With a model fitted to full electron-phonon transport (PBEsol, on bands fitted to HSE06's), we obtain for Cu2GaBSe4 (I-4) a maximum n-type power factor (direction-averaged, from a model fitted to full matrix elements) of 13 μW/(cm K²). Calculations on chalcopyrite magnesium silicon arsenide with a model fitted to full electron-phonon transport (PBEsol, on bands fitted to HSE06's) yield a maximum n-type power factor (direction-averaged, from a model fitted to full matrix elements) of 12 μW/(cm K²).